First-principles data

SrSiF6 (space group No. 128) was studied in DFT (PBE), where its calculated density equals 2.73 g/cm3, its energy relative to competing phases equals -53 meV/atom and its cohesive energy Ec equals 5.14 eV per atom.